Calculated properties

r²SCAN gives Au1 Ba1 Ge1 Sn2 in #107 a 11 component of the elastic stiffness tensor in Voigt notation of 94.9 GPa, a 12 component of the elastic stiffness tensor in Voigt notation of 44.1 GPa, a 13 component of the elastic stiffness tensor in Voigt notation of 41.5 GPa, a 33 component of the elastic stiffness tensor in Voigt notation of 96.8 GPa, a 44 component of the elastic stiffness tensor in Voigt notation of 36.8 GPa and a 66 component of the elastic stiffness tensor in Voigt notation of 26.9 GPa.

r²SCAN+rVV10 gives YAuSe2 in Pmn21 a hole mass along the b-axis of 0.61 m_e, a hole effective mass along a of 0.61 m_e and a hole effective mass along c of 0.77 m_e.

r²SCAN+rVV10 predicts that Br1 Cl5 Hf1 Rb2 in #107 has a m$_h$ (∥ ab) of 2.3 m_e and a hole effective mass along c of 0.99 m_e.

r²SCAN+rVV10 gives cubic Ag(111)/cubic BaF$_2$(111) a minimum atom–atom distance between film and substrate of 2.58 Å and an interface dipole barrier of 0.995 eV.

r²SCAN predicts that Eu1 Tl2 in #194 (remark: may be too low, without LO-TO splitting) has a maximum phonon frequency of 115 cm-1.

r²SCAN+D3(BJ)-ATM gives C8H14O6Se2 in P-1 (remark: doubtful) an electron effective mass of 1.62 m_e.

r²SCAN gives La2MgZn6 in P-3m1 a principal EFG component V$_{zz}$ at the La site of -2.85 ×10²¹ V/m², a quadrupole asymmetry parameter for lanthanum of 0.00, a La quadrupolar coupling magnitude of 14.2 MHz, a max. NQR freq. (La) of 3.05 MHz, a principal EFG component V$_{zz}$ at the Mg site of 0.65 ×10²¹ V/m² and a quadrupole asymmetry parameter for magnesium of 0.00.

r²SCAN predicts that La2 Si3 Zn1 in #69 has a λ$_{dip}$ (reflectance) of 470 nm and a reflectivity at the dip of 38 %.

r²SCAN+rVV10 gives Fddd TiSi2(001) on P63/mmc MnTe(0001) (remark: this method failed a lab check: work of separation) a work of separation W$_{sep}$ of 1.07 J/m2.

r²SCAN+U predicts that MgNiF6 in R-3 has a Ni quadrupolar coupling magnitude of 1.02 MHz, a max. NQR freq. (Ni) of 0.510 MHz, a principal EFG component V$_{zz}$ at the F site of 22.9 ×10²¹ V/m² and a quadrupole asymmetry parameter for fluorine of 0.14.

HSE predicts that ordered Cs$_{0.5}$Rb$_{0.5}$Bi in #14 has a theoretical bandgap of 0.69 eV.

r²SCAN+rVV10 predicts that Ag1 Al1 Mg2 Se4 in #121 has a maximum phonon frequency of 386 cm-1, a highest zone-centre LO frequency of 386 cm-1, an average phonon frequency of 183 cm-1, an equivalent Debye temperature for the first phonon frequency moment of 351 K, a largest phonon DOS gap of 63 cm-1 and a ZPVE of 34.1 meV per atom.

r²SCAN predicts that Al2 Ge1 O7 Sr2 in #4 (T/K = 600) has a 50% thermal conductivity accumulation frequency at 100 nm grain size of 57 cm-1 and a 90% thermal conductivity accumulation frequency at 100 nm grain size of 341 cm-1.

r²SCAN+rVV10 gives the (001) surface plane of C$_3$H$_{12}$Li$_2$N$_6$O$_7$S in #15 (outermost layer half a layer of H, subsurface half a layer of H, HON, H, N, Li, H$_2$O, C$_3$O$_3$N$_2$S, H$_2$O, Li, N, H, HON and 2 H) a half the trace of the surface stress tensor (tensile positive) of -0.1 N/m.

r²SCAN+rVV10 gives Fm-3m Ac(111) on P-62m CaAgP(10-10) a minimum atom–atom distance between film and substrate of 3.23 Å and an interface dipole barrier of -0.51 eV.

r²SCAN predicts that La2 Pt8 Si1 in #38 has an unscreened Drude plasma frequency ħω_p of 3.88 eV, a lowest bare plasma energy over all polarisations of 3.11 eV, a position of the lowest plasmon resonance of 12.59 eV, a plasmonic FOM (−Re ε/Im ε) at 633 nm of 0.24, a solar absorptance α$_s$ (opaque) of 39 % and a T$_{vis}$ of a 10 nm film of 21 %.